DFT results

Compound; Space group; System; Method; Remark; Result
intermetallic HfCoAl2; P4/mmm; neutral Co monovacancy, 32-atom host supercell; GGA-PBEsol; doubtful; net spin magnetic moment per cell 1.639 μB
lanthanum zinc antimonide (LaZn3Sb3); P63/mmc; -; HSE; -; "calculated smallest direct gap 0.57 eV; calculated E_gap with SO coupling 0.00 eV"
calcium tin selenide (Ca2SnSe4); Pnma; -; r²SCAN+rVV10; -; "effective hole mass parallel to a 0.85 m0; mh* along b 0.94 m0; c-axis hole effective mass 2.0 m0"
CsIF6; R-3; -; r²SCAN; -; electron effective mass m* 2.36 m0
calcium gold oxide (CaAu2O4); I41/a; -; r²SCAN; -; elastic tensor component C16 18.2 GPa
Al2O3; -; Sc migration by the vacancy mechanism, θ-phase, on Al's site, paired with a vacancy of Al, charge -3; RPA+ on HSE06's orbitals; this method missed its lab check; migration energy along the [0 1 0] direction 2.56 eV
Ta2NbMo; P4/mmm; -; r²SCAN; -; V/N 17.3 Å³/atom
AlInGa2As3Sb; Amm2; +4.5% isotropic strain within the (001) plane; GGA-PBEsol; -; "energy relative to the unstrained structure 25.91 meV per atom; average in-plane stress (σxx + σyy)/2 (tensile > 0) 3.394 GPa"